LaIrGe2Si in I4mm | MACE-MPA-0 (machine-learned potential) | unit-cell volume (Z = 2) 194.6 Å³
HfPt3S8 in P-3m1, #164 | rVV10 | unit cell volume 240.9 Å³ | number of atoms in the cell 12
BaBi2O4 in Fd-3m | DFT (PBEsol) | unit cell volume 1081 Å³ | number of formula units Z 8 | volume per atom 19.29 Å³
Hf2Sb3Te in Cm | r2SCAN+rVV10 | cell volume (12 atoms) 294.6 Å³
Hf2TiO6 in P42/mnm | HSE06 hybrid DFT | cell volume 212.0 Å³ | number of atoms in the cell 18
CO2 in Fm-3m, #225 | DFT-LDA | conventional cell volume 85.36 Å³ | number of formula units Z 4
MnAu2 in I4/mmm, #139 | r2SCAN+rVV10 | conventional cell volume (Z = 2) 98.70 Å³
Zr2CrTi3 in P63/mmc, #194 | HSE06 hybrid DFT | unit cell volume 216.7 Å³ | number of formula units Z 2
Ti2VAg in P42/mmc, #131 | OFR2 | volume of the unit cell (8 atoms) 124.1 Å³
SrGaSiH in P3m1 | PET-OMat-S (machine-learned potential) | unit cell volume (4 atoms) 75.83 Å³
CsCaHCl2 in P4/mmm, #123 | vdW-DF-cx | unit-cell volume 134.0 Å³ | number of atoms in the cell 5 | volume per atom 26.81 Å³
15R-SiC in R3m | vdW-DF-C09 | volume of the conventional unit cell (hexagonal axes, Z = 15) 316.7 Å³